## Nb5Cr4Fe (space group P4/mmm, no. 123)
r2SCAN + spin-orbit coupling results
spin magnetisation: 0.16 T

## CrZnAl2 (space group P4/mmm)
r2SCAN + spin-orbit coupling results
spin magnetisation: 0.59 T

## Ni5Ir (space group P4/mmm, no. 123)
r2SCAN + spin-orbit coupling results
spin magnetisation: 0.73 T

## CuMn2(PO4)2 (space group P-1, no. 2)
r2SCAN + spin-orbit coupling results
spin magnetisation: 0.68 T

## Cr2Ni9Ge (space group P4/mmm, no. 123)
r2SCAN + spin-orbit coupling results
spin magnetisation: 0.48 T

## V5CrRu6 (space group Cmmm, no. 65)
r2SCAN + spin-orbit coupling results
spin magnetisation: 0.43 T

## Ni5RhZn4 (space group P4/mmm, no. 123)
r2SCAN + spin-orbit coupling results
spin magnetisation: 0.20 T

## HfFeCo (space group Imma)
r2SCAN + spin-orbit coupling results
spin magnetisation: 0.81 T